Simulation summary

CsCl-type TbBi(110) surface
functional: r2SCAN+rVV10
surface formation energy: 0.67 J/m²

AgAl3 (space group Pmmn), (100) surface, 7.3 Å film
functional: vdW-DF-cx
remark: doubtful: it includes the strain energy of another functional's geometry
surface formation energy: 1.23 J/m²

KSbP2S6(001) surface (space group P21)
functional: r2SCAN+rVV10
surface formation energy: 0.26 J/m²

V4O7 (space group P-1), (134) surface, ending in 3 O (out of 7 O) over half a plane of V, 4 O (out of 7 O) and 7 O
functional: r2SCAN
surface formation energy: 1.22 J/m²

ZrTiMn4 (space group F-43m), (311) surface
functional: PBEsol
surface formation energy: 2.96 J/m²

Zr3GaC (space group Cmcm), (023) surface
functional: r2SCAN
surface formation energy: 2.00 J/m²

CaTaNO2 (space group I4/mcm), (100) surface, 8.1 Å film
functional: MACE-MPA-0 (machine-learned potential)
surface formation energy: 1.03 J/m²

Al5Rh3O12(10-14) surface (space group R3)
functional: r2SCAN
surface formation energy: 1.75 J/m²

YNiSn(201) surface (space group Pnma), no spin
functional: r2SCAN
surface formation energy: 1.31 J/m²

Ag2CdGeS4 (space group I-42m), (100) surface, 13.9 Å film
functional: r2SCAN+rVV10
surface formation energy: 0.84 J/m²

CaAuZn3 (space group Cmcm), (110) surface, 20.5 Å film
functional: SevenNet-0 (machine-learned potential)
surface formation energy: 0.61 J/m²

Nd2ScSi2(100) surface (space group P4/mbm)
functional: r2SCAN
surface formation energy: 1.28 J/m²

Ba3PbMgUO9 (space group P4/nmm), (110) surface
functional: r2SCAN
remark: may be polar
surface formation energy: 0.99 J/m²

Ta3SnC(130) surface (space group Cmcm)
functional: r2SCAN
surface formation energy: 1.53 J/m²

YbNiSn(201) surface (space group Pnma), no spin
functional: r2SCAN
surface formation energy: 1.18 J/m²

MgNb2O4(110) surface (space group Pbcm), Nb2O termination above 3 O
functional: r2SCAN
surface formation energy: 1.91 J/m²

Hf3InN(130) surface (space group Cmcm)
functional: r2SCAN
surface formation energy: 1.75 J/m²

BiMg2InN4(110) surface (space group Pmn21)
functional: r2SCAN
surface formation energy: 1.37 J/m²

SrGe2P2(110) surface (space group P42mc)
functional: r2SCAN+rVV10
surface formation energy: 0.88 J/m²

MgMnRhPt(110) surface (space group F-43m), 6.5 Å film
functional: r2SCAN
remark: doubtful: it includes the strain energy of another functional's geometry
surface formation energy: 1.77 J/m²

ScZrRuCo(110) surface (space group F-43m), 6.7 Å film
functional: r2SCAN
surface formation energy: 2.18 J/m²

Rb2Si4O9(011) surface (space group P-1)
functional: r2SCAN
surface formation energy: 0.42 J/m²

BaCrS2 (space group P4/nmm), (001) surface, 9.0 Å film
functional: r2SCAN+rVV10
surface formation energy: 0.50 J/m²

SrHgPb(10-10) surface (space group P63mc), a half-occupied layer of Sr termination above HgPb
functional: r2SCAN
surface formation energy: 0.72 J/m²